Computed values

Compound, Space group, System, Theory, Remark, Result
Ni12Sn3Te, P4/mmm, -, r²SCAN, -, n(Te 5s) per atom summed over filled states 1.7; barycentre of the filled part of the Te 5s band referenced to the Fermi energy -13.69 eV; n(Te 5p) per atom summed over filled states 4.1; barycentre of the filled part of the Te 5p band referenced to the Fermi energy -6.40 eV
rhombohedral Ba2NF (0001)/hexagonal MoTe2 (0001) stack, -, -, r2SCAN+rVV10, -, work of interfacial separation 0.400 J/m2; minimum distance across the interface d_min 3.02 Å
URhIn, P-62m, "(0001) surface, ending in Rh2In3 over U3Rh", r²SCAN, -, WF 4.06 eV
tetragonal ZnSiAs2 (110)/tetragonal ZnSnP2 (110), -, -, HSE06, not checked against measurements, VBO (ZnSiAs2 relative to ZnSnP2) 0.18 eV; CBO (ZnSiAs2 relative to ZnSnP2) 0.15 eV
V6GaSn, Pm-3, -, r²SCAN, -, ΔEf -0.18 eV per atom
TiRuGa, P-62m, -, PBEsol, -, volume per atom 14.4 Å^3/atom
La3GaTe6, Cmc2_1, -, r2SCAN+rVV10, -, volume per atom 35.8 Å^3/atom
CuMg3O4, I4/mcm, -, r2SCAN+U, -, ρ 4.45 g/cm³; energy relative to the most stable decomposition products 16 meV per atom
Eu2SI2, R-3m, -, r2SCAN+rVV10, -, energy above the convex hull 44 meV per atom; cohesive energy 4.22 eV per atom; ρ 5.67 g/cm³; formation enthalpy with spin-orbit coupling -2.056 eV per atom
TlSe-type InGaSe2, I4/mcm, -, r2SCAN+rVV10, -, shortest Ga–Se distance 2.43 Å; NN In–In separation 3.15 Å
WAl2C2, P-6m2, -, r²SCAN, -, net magnetic moment μ 0.00 Bohr magnetons per atom
ZnTaNbO6, P4_2nm, -, HSE06, without LO-TO splitting, top zone-centre optical mode 895 cm-1
LaTi2Zn, P4mm, -, LDA, -, D(E) averaged from about 0.2 eV below to about 0.2 eV above EF 1.174 states/eV per atom; mean Fermi speed 2.850 10⁵ m/s
ThNbC2, Pnma, -, r²SCAN, -, Vzz at the Th nucleus -16.0 ×10²¹ V/m²; Th quadrupolar asymmetry parameter ηQ 0.00; absolute value of the nuclear quadrupole coupling constant of thorium 1201 MHz; highest-frequency Th NQR line 360 MHz; Vzz at the Nb nucleus 6.77 ×10²¹ V/m²; Nb quadrupolar asymmetry parameter ηQ 0.83
Ca2Ga0.714Al1.286O5, Ima2, random solid solution, r²SCAN, -, ΔEf -3.06 eV per atom
Rb3RuF6, P-1, -, r²SCAN, -, spacing between the uppermost valence band and the next one of like spin 0.00 eV; energy distance to the opposite-spin VBM 0.38 eV